Simulation summary

sodium thiocyanate (NaSCN) (space group Pnma) / r2SCAN meta-GGA / vibrational entropy (50 K) 12.8 J/(mol K) / vibrational entropy (100 K) 38.4 J/(mol K) / vibrational entropy (200 K) 79.2 J/(mol K) / vibrational entropy (298 K) 108.4 J/(mol K) / vibrational entropy (600 K) 166.4 J/(mol K) / vibrational entropy (1000 K) 212.8 J/(mol K); vs experiment: standard entropy 113 J/(mol K) (rhombic, 298 K)
Ba2NiO4 (space group I4/mmm) / r2SCAN+U / vibrational entropy (50 K) 13.3 J/(mol K) / vibrational entropy (100 K) 49.7 J/(mol K) / vibrational entropy (200 K) 123.2 J/(mol K) / vibrational entropy (298 K) 180.6 J/(mol K) / vibrational entropy (600 K) 294.0 J/(mol K) / vibrational entropy (1000 K) 381.5 J/(mol K)